Q: What does r²SCAN give for N$_6$Zr$_5$ [C2/m]?
A: The unit cell volume (22 atoms) is 286.4 Å³.

Q: What does GGA-PBEsol give for BiLaO$_4$ [I4$_1$/a]?
A: The volume of the conventional unit cell (24 atoms) is 351.8 Å³.

Q: What does r²SCAN give for HfN$_3$Sc$_3$ [Pm$\bar{3}$m]?
A: The volume of the conventional unit cell is 91.49 Å³, the number of formula units Z is 1 and the volume per atom is 13.07 Å³.

Q: What does r2SCAN+D3(BJ) give for WMoS4 [P-6m2]?
A: The cell volume is 107.6 Å³ and the number of formula units Z is 1.

Task: estimate the PET-OMAD-S (machine-learned potential) result for Ga4As3P [P-43m].
Answer: unit cell volume 176.2 Å³ and number of formula units Z 1

Task: estimate the r²SCAN result for CaF$_4$Na [C2/m].
Answer: conventional cell volume 156.1 Å³ and number of formula units Z 2

Q: What does r²SCAN give for GeIr$_2$SiZr$_2$ [Pmn2$_1$]?
A: The unit cell volume is 197.0 Å³, the number of formula units Z is 2 and the volume per atom is 16.41 Å³.

Task: estimate the r2SCAN+rVV10 result for CaCoO$_6$Pt [P312].
Answer: volume of the conventional unit cell 106.8 Å³ and number of formula units Z 1

Q: What does SevenNet-l3i5 (machine-learned potential) give for As$_4$Fe [C2/m]?
A: The conventional cell volume (Z = 2) is 186.2 Å³.

Q: What does GGA-PBEsol give for NSZr$_2$ [R$\bar{3}$m]?
A: The conventional cell volume (hexagonal axes, Z = 3) is 175.9 Å³.

Q: What does r²SCAN give for As$_2$CsF$_8$Rb [C2]?
A: The volume of the unit cell is 479.4 Å³ and the number of formula units Z is 2.

Task: estimate the GGA-PBE result for Li$_2$O$_6$SbTa [R3].
Answer: unit-cell volume (hexagonal axes, Z = 3) 351.9 Å³ and volume per atom 11.73 Å³